## MgAg₂SnTe₄ [I-4]
HISS+SOC results
cell volume: 535.4 Å³
number of atoms in the cell: 16
volume per atom: 33.46 Å³

## Sr₂Ir(OH)₈ [P2₁/c]
DFT-r2SCAN results
unit cell volume (38 atoms): 361.0 Å³

## RhAu [Fddd]
DFT-r2SCAN results
remark: doubtful
unit cell volume: 251.0 Å³
number of formula units Z: 8
volume per atom: 15.68 Å³

## ordered ZnS₀.₅Se₀.₅ [P3m1]
DFT (LDA) results
unit-cell volume (8 atoms): 159.3 Å³

## Re₄As₅S₄ [F-43m]
r2SCAN+rVV10 results
volume of the conventional unit cell: 969.3 Å³
number of atoms in the cell: 52

## SnGe3 [Cmcm]
optB88-vdW results
unit cell volume: 441.1 Å³
number of formula units Z: 4
volume per atom: 27.57 Å³

## Pt₇Cu [Fm-3m]
DFT-r2SCAN results
cell volume: 475.8 Å³
number of formula units Z: 4
volume per atom: 14.87 Å³

## AgNiP [P4/nmm]
optB86b-vdW results
unit cell volume (Z = 2): 85.59 Å³
volume per atom: 14.26 Å³

## YSH [P6₃/mmc]
optPBE-vdW results
volume of the conventional unit cell: 92.17 Å³
number of formula units Z: 2

## CsCuAlF₆ [Pnma]
r2SCAN+U results
unit cell volume (Z = 4): 508.0 Å³

## NaCl-type SnSe
PET-OMat-S (machine-learned potential) results
volume of the conventional unit cell (Z = 4): 222.2 Å³

## YNiAl4Sn2 [R-3m]
DFT-r2SCAN results
volume of the conventional unit cell (hexagonal axes): 503.5 Å³
number of formula units Z: 3

## Sr3Ga2As4 [C2/c]
DFT-PBEsol results
volume of the conventional unit cell: 948.3 Å³
number of formula units Z: 4

## NbMo3Se6Te2 [Cm]
r2SCAN+D3(BJ) results
unit cell volume: 530.8 Å³
number of atoms in the cell: 24

## SO₄ [C2/c]
r2SCAN+D3(BJ) results
volume of the conventional unit cell (20 atoms): 293.2 Å³

## In₂YAlN₄ [Fmm2]
DFT (LDA) results
volume of the unit cell (Z = 4): 454.8 Å³

## NaTlIn₂ICl₃ [Pm]
PET-OMat-S (machine-learned potential) results
unit cell volume (8 atoms): 266.4 Å³

## YGa₆ [Pm-3m]
WC results
cell volume (7 atoms): 203.3 Å³
volume per atom: 29.04 Å³

## Mg4ZnSe5 [R-3m]
PET-MAD-S 1.6 (machine-learned potential) results
cell volume (hexagonal axes): 606.3 Å³
number of atoms in the cell: 30

## Pt₃PdGe₂Si₂ [Pm]
DFT (LDA) results
unit-cell volume (8 atoms): 121.4 Å³

## Gd6MgZnAl2 [Cmm2]
DFT-PBE results
unit cell volume: 1091 Å³
number of formula units Z: 4

## Mg₂Si₅As₈ [P-4]
DFT-r2SCAN results
conventional cell volume (15 atoms): 343.2 Å³

## ordered Ge₀.₅Si₂.₅N₄ [Pm]
PET-OMat-S (machine-learned potential) results
cell volume V (14 atoms): 153.3 Å³
volume per atom: 10.95 Å³

## Cs₂ZnRu(CN)₆ [Fm-3m]
DFT-r2SCAN results
conventional cell volume: 1192 Å³
number of atoms in the cell: 64
volume per atom: 18.62 Å³